Calculated properties

Q: What does DFT-LDA give for LaYC4 in Cmmm (remark: doubtful: it includes the strain energy of another functional's geometry)?
A: The mixing enthalpy with respect to I4/mmm YC2 and I4/mmm LaC2 is 50.27 meV atom⁻¹.